Calculated properties

1. Cs$_{2}$H$_{6}$K$_{3}$Rb (C2/m, monoclinic): r²SCAN+rVV10 shifted to the HSE06 gap refractive index in the long-wavelength limit 1.65, clamped-ion dielectric permittivity ε(∞) 2.72, n(589 nm) 1.70, zero-frequency electronic birefringence Δn(0) 0.003, optical birefringence at 589 nm 0.003, V-number 16
2. C$_{11}$H$_{11}$NO$_{3}$S$_{2}$ (P-1, triclinic): r²SCAN+rVV10 shifted to the HSE06 gap refractive index in the long-wavelength limit 1.94, clamped-ion dielectric permittivity ε(∞) 3.76, n(589 nm) 2.11, zero-frequency electronic birefringence Δn(0) 0.577, optical birefringence at 589 nm 0.874, direct absorption edge (α = 1 μm⁻¹) 2.57 eV
3. C34H26F2N10O4Pd (P-1): r²SCAN+rVV10 shifted to the HSE06 gap refractive index in the long-wavelength limit 2.07, clamped-ion dielectric permittivity ε(∞) 4.28, n(589 nm) 2.77, zero-frequency electronic birefringence Δn(0) 0.876, optical birefringence at 589 nm 2.289, direct absorption edge (α = 1 μm⁻¹) 2.16 eV
4. lanthanum pentaphosphate (P2$_{1}$/c, monoclinic): r²SCAN shifted to the HSE06 gap refractive index in the long-wavelength limit 1.59, clamped-ion dielectric permittivity ε(∞) 2.54, n(589 nm) 1.60, zero-frequency electronic birefringence Δn(0) 0.021, optical birefringence at 589 nm 0.022, V-number 81
5. CsK2BO3 (Pmmn): r²SCAN shifted to the HSE06 gap refractive index in the long-wavelength limit 1.64, clamped-ion dielectric permittivity ε(∞) 2.69, n(589 nm) 1.66, zero-frequency electronic birefringence Δn(0) 0.042, optical birefringence at 589 nm 0.046, V-number 47
6. NaBiMgS3 (P21/m): r²SCAN shifted to the HSE06 gap with spin–orbit coupling refractive index in the long-wavelength limit 2.88, clamped-ion dielectric permittivity ε(∞) 8.31, n(589 nm) 3.51, zero-frequency electronic birefringence Δn(0) 0.242, optical birefringence at 589 nm 0.505, direct absorption edge (α = 1 μm⁻¹) 1.77 eV
7. B$_{2}$O$_{6}$PbZn$_{2}$ (Pccn, orthorhombic): r²SCAN shifted to the HSE06 gap refractive index in the long-wavelength limit 1.76, clamped-ion dielectric permittivity ε(∞) 3.11, n(589 nm) 1.79, zero-frequency electronic birefringence Δn(0) 0.050, optical birefringence at 589 nm 0.052, V-number 40
8. CsRb2V3F12 (P-1): r²SCAN+U shifted to the HSE06 gap refractive index in the long-wavelength limit 1.49, clamped-ion dielectric permittivity ε(∞) 2.22, n(589 nm) 1.51, zero-frequency electronic birefringence Δn(0) 0.046, optical birefringence at 589 nm 0.043, V-number 36
9. AgLa$_{5}$Te$_{8}$ (I-4, tetragonal): r²SCAN+rVV10 shifted to the HSE06 gap refractive index in the long-wavelength limit 3.25, clamped-ion dielectric permittivity ε(∞) 10.6, n(589 nm) 4.28, zero-frequency electronic birefringence Δn(0) 0.043, optical birefringence at 589 nm 0.247, direct absorption edge (α = 1 μm⁻¹) 1.78 eV
10. Ba$_{9}$N$_{12}$Ta$_{2}$ (P-1, triclinic): r²SCAN shifted to the HSE06 gap refractive index in the long-wavelength limit 2.38, clamped-ion dielectric permittivity ε(∞) 5.65, n(589 nm) 2.63, zero-frequency electronic birefringence Δn(0) 0.126, optical birefringence at 589 nm 0.224, direct absorption edge (α = 1 μm⁻¹) 2.32 eV
11. Na3PrAc2Te6 (C2/m): r²SCAN+rVV10 shifted to the HSE06 gap refractive index in the long-wavelength limit 2.53, clamped-ion dielectric permittivity ε(∞) 6.41, n(589 nm) 2.83, zero-frequency electronic birefringence Δn(0) 0.116, optical birefringence at 589 nm 0.182, direct absorption edge (α = 1 μm⁻¹) 2.74 eV
12. Hg2SO4 (P2/c): r²SCAN+rVV10 shifted to the HSE06 gap refractive index in the long-wavelength limit 1.97, clamped-ion dielectric permittivity ε(∞) 3.87, n(589 nm) 2.03, zero-frequency electronic birefringence Δn(0) 0.308, optical birefringence at 589 nm 0.363, V-number 22; vs experimental value: refractive index = 1.796 (at 589 nm, least principal value)
13. potassium yttrium pyrophosphate (P2$_{1}$/c, monoclinic): r²SCAN shifted to the HSE06 gap refractive index in the long-wavelength limit 1.56, clamped-ion dielectric permittivity ε(∞) 2.42, n(589 nm) 1.57, zero-frequency electronic birefringence Δn(0) 0.016, optical birefringence at 589 nm 0.017, V-number 72
14. Br$_{2}$FRbSn (P2$_{1}$/m, monoclinic): r²SCAN+rVV10 shifted to the HSE06 gap refractive index in the long-wavelength limit 2.02, clamped-ion dielectric permittivity ε(∞) 4.08, n(589 nm) 2.11, zero-frequency electronic birefringence Δn(0) 0.304, optical birefringence at 589 nm 0.372, V-number 15
15. C$_{14}$H$_{10}$F$_{2}$O$_{4}$S$_{2}$ (P-1, triclinic): r²SCAN+rVV10 shifted to the HSE06 gap refractive index in the long-wavelength limit 1.81, clamped-ion dielectric permittivity ε(∞) 3.27, n(589 nm) 1.88, zero-frequency electronic birefringence Δn(0) 0.361, optical birefringence at 589 nm 0.490, V-number 11
16. EuF$_{3}$Li (Pm-3m, cubic): r²SCAN shifted to the HSE06 gap refractive index in the long-wavelength limit 1.63, clamped-ion dielectric permittivity ε(∞) 2.67, n(589 nm) 1.66, V-number 27, direct absorption edge (α = 1 μm⁻¹) 3.55 eV, theoretical onset–gap separation (E$_{onset}$ − E$_{gap}$) 0.02 eV
17. PuICl2 (Cmcm): r²SCAN+rVV10 shifted to the HSE06 gap refractive index in the long-wavelength limit 2.16, clamped-ion dielectric permittivity ε(∞) 4.67, n(589 nm) 2.29, zero-frequency electronic birefringence Δn(0) 0.156, optical birefringence at 589 nm 0.246, direct absorption edge (α = 1 μm⁻¹) 2.43 eV
18. Ac$_{3}$K$_{3}$NpS$_{8}$ (R-3m, rhombohedral): r²SCAN+rVV10 shifted to the HSE06 gap refractive index in the long-wavelength limit 2.02, clamped-ion dielectric permittivity ε(∞) 4.06, n(589 nm) 2.08, zero-frequency electronic birefringence Δn(0) 0.130, optical birefringence at 589 nm 0.152, V-number 20
19. Ba$_{3}$LaNb$_{3}$O$_{12}$ (R3m, rhombohedral): r²SCAN shifted to the HSE06 gap refractive index in the long-wavelength limit 2.18, clamped-ion dielectric permittivity ε(∞) 4.77, n(589 nm) 2.25, zero-frequency electronic birefringence Δn(0) 0.066, optical birefringence at 589 nm 0.071, V-number 26; vs experimental value: Ba3LaNb3O12 (phase not stated): refractive index = 2.104 (at 589 nm, least principal value)
20. CrKTe$_{3}$Zn (P2$_{1}$/m, monoclinic): r²SCAN+rVV10 shifted to the HSE06 gap refractive index in the long-wavelength limit 2.95, clamped-ion dielectric permittivity ε(∞) 8.72, n(589 nm) 3.00, zero-frequency electronic birefringence Δn(0) 0.412, optical birefringence at 589 nm 0.538, direct absorption edge (α = 1 μm⁻¹) 1.10 eV
21. Ce4NpO10 (I4/mmm): r²SCAN shifted to the HSE06 gap refractive index in the long-wavelength limit 2.39, clamped-ion dielectric permittivity ε(∞) 5.73, n(589 nm) 2.72, zero-frequency electronic birefringence Δn(0) 0.043, optical birefringence at 589 nm 0.219, direct absorption edge (α = 1 μm⁻¹) 2.06 eV
22. BaIr$_{4}$S$_{8}$ (C2/m, monoclinic): r²SCAN shifted to the HSE06 gap refractive index in the long-wavelength limit 3.32, clamped-ion dielectric permittivity ε(∞) 11.0, n(589 nm) 3.91, zero-frequency electronic birefringence Δn(0) 0.142, optical birefringence at 589 nm 0.190, direct absorption edge (α = 1 μm⁻¹) 1.84 eV
23. C$_{7}$H$_{5}$BrClNO$_{2}$ (P1, triclinic): r²SCAN+rVV10 shifted to the HSE06 gap refractive index in the long-wavelength limit 1.77, clamped-ion dielectric permittivity ε(∞) 3.15, n(589 nm) 1.82, zero-frequency electronic birefringence Δn(0) 0.324, optical birefringence at 589 nm 0.359, V-number 24
24. GaO$_{12}$Pu$_{3}$Rb$_{2}$ (C2/m, monoclinic): r²SCAN shifted to the HSE06 gap refractive index in the long-wavelength limit 2.17, clamped-ion dielectric permittivity ε(∞) 4.70, n(589 nm) 2.38, zero-frequency electronic birefringence Δn(0) 0.171, optical birefringence at 589 nm 0.385, direct absorption edge (α = 1 μm⁻¹) 2.47 eV
25. Cs3AlGe2O7 (C2/c): r²SCAN shifted to the HSE06 gap refractive index in the long-wavelength limit 1.65, clamped-ion dielectric permittivity ε(∞) 2.71, n(589 nm) 1.67, zero-frequency electronic birefringence Δn(0) 0.020, optical birefringence at 589 nm 0.021, V-number 52
26. C$_{15}$H$_{13}$Cl$_{2}$N$_{5}$Zn (C2/c, monoclinic): r²SCAN+rVV10 shifted to the HSE06 gap refractive index in the long-wavelength limit 1.87, clamped-ion dielectric permittivity ε(∞) 3.51, n(589 nm) 1.96, zero-frequency electronic birefringence Δn(0) 0.391, optical birefringence at 589 nm 0.479, V-number 12
27. HgMgSe$_{4}$Zn$_{2}$ (I-42m, tetragonal): r²SCAN+rVV10 shifted to the HSE06 gap refractive index in the long-wavelength limit 2.50, clamped-ion dielectric permittivity ε(∞) 6.26, n(589 nm) 2.83, zero-frequency electronic birefringence Δn(0) 0.000, optical birefringence at 589 nm 0.019, direct absorption edge (α = 1 μm⁻¹) 2.02 eV
28. C$_{11}$H$_{14}$O$_{8}$ (P2$_{1}$, monoclinic): r²SCAN+rVV10 shifted to the HSE06 gap refractive index in the long-wavelength limit 1.55, clamped-ion dielectric permittivity ε(∞) 2.41, n(589 nm) 1.56, zero-frequency electronic birefringence Δn(0) 0.085, optical birefringence at 589 nm 0.091, V-number 62
29. Ge$_{5}$Se$_{4}$Te (C2/m, monoclinic): r²SCAN shifted to the HSE06 gap refractive index in the long-wavelength limit 6.67, clamped-ion dielectric permittivity ε(∞) 44.5, n(589 nm) 6.23, zero-frequency electronic birefringence Δn(0) 0.278, optical birefringence at 589 nm 0.301, direct absorption edge (α = 1 μm⁻¹) 0.56 eV
30. Cu2MnSnSeS3 (Cm): r²SCAN shifted to the HSE06 gap refractive index in the long-wavelength limit 2.85, clamped-ion dielectric permittivity ε(∞) 8.12, n(589 nm) 3.12, zero-frequency electronic birefringence Δn(0) 0.137, optical birefringence at 589 nm 0.361, direct absorption edge (α = 1 μm⁻¹) 1.26 eV
31. Mo3SeCl7 (P3m1): r²SCAN+U+rVV10 shifted to the HSE06 gap refractive index in the long-wavelength limit 2.23, clamped-ion dielectric permittivity ε(∞) 4.95, n(589 nm) 2.40, zero-frequency electronic birefringence Δn(0) 0.127, optical birefringence at 589 nm 0.181, direct absorption edge (α = 1 μm⁻¹) 2.46 eV
32. CaCeLi$_{2}$S$_{4}$ (P2/m, monoclinic): r²SCAN shifted to the HSE06 gap refractive index in the long-wavelength limit 2.38, clamped-ion dielectric permittivity ε(∞) 5.66, n(589 nm) 2.63, zero-frequency electronic birefringence Δn(0) 0.180, optical birefringence at 589 nm 0.249, direct absorption edge (α = 1 μm⁻¹) 2.44 eV